Task: estimate the r2SCAN result for V9Te8 (Pm) (remark: the magnetic order is undecided).
Answer: net spin moment 0.00 μB per atom